{"compound": "NaCrAs2O7", "space_group": "C2, monoclinic", "method": "r2SCAN+U", "E_hull [meV per atom]": 5, "density ρ [g cm⁻³]": 4.24}
{"compound": "Na2CdPt2O6", "space_group": "C2/m", "method": "r2SCAN", "E_hull [meV per atom]": 36, "cohesive energy [eV atom⁻¹]": 4.00, "density ρ [g cm⁻³]": 7.66, "DFT+SOC formation energy [eV atom⁻¹]": -1.139}